Within r2SCAN + SOC, holes in AgSnSeF [P4/nmm] (remark: The undoped crystal's own electrons and holes change the coefficient by 10 μV/K or more up to 10¹⁸ per cm³ at 900 K, and the second set's often at heavier doping and lower temperature too. Those values hang on the gap, and on giving electrons and holes the same relaxation time. r2SCAN usually makes a gap too narrow. HSE06 gives these bands a gap of 1.60 eV) is found to have a Seebeck coefficient at 300 K and a carrier concentration of 1e+18 cm⁻³ of 651 μV/K, a Seebeck coefficient at 300 K and a carrier concentration of 1e+19 cm⁻³ of 453 μV/K, a Seebeck coefficient at 300 K and a carrier concentration of 1e+20 cm⁻³ of 255 μV/K and a Seebeck coefficient at 300 K and a carrier concentration of 1e+21 cm⁻³ of 71 μV/K.
Within HSE06 + SOC, holes in GeAs2Te4 [R-3m] is found to have a Seebeck coefficient at 300 K and a carrier concentration of 1e+18 cm⁻³ of 407 μV/K, a Seebeck coefficient at 300 K and a carrier concentration of 1e+19 cm⁻³ of 223 μV/K and a Seebeck coefficient at 300 K and a carrier concentration of 1e+21 cm⁻³ of 41 μV/K.
Within r2SCAN + SOC, n-type conduction in Bi$_{5}$LaO$_{9}$ [Cm] is found to have a Seebeck coefficient at 300 K and a carrier concentration of 1e+18 cm⁻³ of -575 μV/K, a Seebeck coefficient at 300 K and a carrier concentration of 1e+19 cm⁻³ of -377 μV/K, a Seebeck coefficient at 300 K and a carrier concentration of 1e+20 cm⁻³ of -181 μV/K and a Seebeck coefficient at 300 K and a carrier concentration of 1e+21 cm⁻³ of -37 μV/K.
N-type conduction in lanthanum orthovanadate [P4/nbm] was studied in r2SCAN + SOC, where its Seebeck coefficient at 300 K and a carrier concentration of 1e+18 cm⁻³ equals -543 μV/K, its Seebeck coefficient at 300 K and a carrier concentration of 1e+19 cm⁻³ equals -347 μV/K, its Seebeck coefficient at 300 K and a carrier concentration of 1e+20 cm⁻³ equals -176 μV/K and its Seebeck coefficient at 300 K and a carrier concentration of 1e+21 cm⁻³ equals -98 μV/K.